First-principles data

When a (001)-oriented surface of Fe-Pd compound FePd$_4$ in #87 is calculated with DFT (r2SCAN), the vacuum work function is 4.72 eV.